compound  symmetry  functional  isochoric heat capacity (50 K) [J/(mol K)]  isochoric heat capacity (100 K) [J/(mol K)]  isochoric heat capacity (200 K) [J/(mol K)]  isochoric heat capacity (298 K) [J/(mol K)]  isochoric heat capacity (600 K) [J/(mol K)]  isochoric heat capacity (1000 K) [J/(mol K)]
monoclinic Ca₆Se₅  C2/m, no. 12  r²SCAN+rVV10  84  186  246  262  271  273
hexagonal ScGaO₃  P6₃cm, no. 185  r²SCAN  7.0  30.0  71.0  93.0  115.0  121.0
orthorhombic PbAl₂S₄  Cccm, no. 66  r²SCAN  45.5  86.1  132.3  151.9  168.0  172.2
cubic caesium hexafluoronickelate(IV) (Cs2NiF6)  Fm3̄m, no. 225  r²SCAN+U  70.2  110.7  162.0  188.1  213.3  220.5